DFT results

With r2SCAN, we obtain for BaSrMgSn (F4̄3m) a permittivity at 633 nm (ε1) of 1.4 and a permittivity at 633 nm (ε2) of 20.
Calculations on HoNiSb (F-43m) with r2SCAN yield a highest polar longitudinal frequency of 191 cm-1.
With r2SCAN with HSE06 band edges, we obtain for a Na antisite on the K site in KNa₂YSi₆O₁₅ (Imma) a transition level above valence band (+1/0) of 1.27 eV and a transition level below conduction band (+1/0) of 5.44 eV.
With r2SCAN+U, we obtain for Sm₂CuFeO₆ (P2₁/c) (remark: 4f moments left out) a net magnetic moment of 0.30 μB per atom.
Calculations on a N dopant on a Ge site in antifluorite magnesium germanide (Fm3̄m) with r2SCAN with HSE06 band edges yield a unpaired electrons (charge +1) of 0.00 and a unpaired electrons (charge 0) of 1.
With r2SCAN, we obtain for TiNb₃Al₄ (Pmn2₁) a shear modulus of 77.4 GPa, a Young's modulus of 197 GPa, a Poisson ratio of 0.27, a density of 5.44 g/cm³, a hydrostatic bulk modulus of 144 GPa and a universal anisotropy index of 0.09.
Calculations on FeNi₄Ir (Cmmm) with r2SCAN yield a field gradient Vzz (Fe) of 3.17 ×10²¹ V/m² and a field gradient's asymmetry (Fe) of 0.05.
With r2SCAN+U shifted to the HSE06 gap, we obtain for mullite-type Bi₂Fe₂Al₂O₉ a refractive index at long wavelengths of 2.08, an electronic permittivity of 4.32, a refractive index at 589 nm of 2.15, a birefringence at long wavelengths of 0.091, a birefringence at 589 nm of 0.102 and a Abbe number of 22.
With r2SCAN, we obtain for a 2D sheet of NbSn₂S₆ (P3̄1m) (1L) a calculated band gap of 0.00 eV.
Calculations on the (01-18) surface of HgCdS2 (R3m) (ending in HgCdS2 over HgCdS2, from the bulk band edges) with r2SCAN+rVV10 yield a surface ionization energy of 5.94 eV.
With HSE06, we obtain for a defect pair of a C dopant on a N site and the H interstitial in hexagonal boron nitride (remark: C_N–H_i(-2) is lower with its parts further apart) a transition level above valence band (0/-2) of 4.91 eV and a transition level below conduction band (0/-2) of 0.64 eV.
With r2SCAN, we obtain for SmEr₃S₆ (P2₁/m) a formation energy of -2.42 eV per atom.
With optB88-vdW, we obtain for BaSrCdAs₂ (Cmc2₁) a mean electron effective mass of 0.11 electron masses.
Calculations on V₃O₂Te₄ (C2/m) with r2SCAN+rVV10 (remark: metallic, and in good metals electrons carry most of the heat) yield a bulk over shear modulus of 2.08, a longitudinal sound speed of 2.96 km/s, a transverse sound speed of 1.60 km/s, a mean sound speed of 1.79 km/s, a Debye temperature of 185 K and a minimum lattice thermal conductivity of 0.42 W/(m K).
With r2SCAN, we obtain for SrZn₁₁Al (C2/m) a width of hyperbolic range of 0.00 eV and a mean interband ε2 from 800 to 2500 nm of 66.
Calculations on CsRbBrI (P4/mmm) (-1% [100] uniaxial strain) with PBEsol yield a lowest optical phonon at the zone centre (negative if imaginary) of 23.72 cm⁻¹, a mean electronic relative permittivity of 2.743 and a long-wavelength refractive index (mean over directions) of 1.656.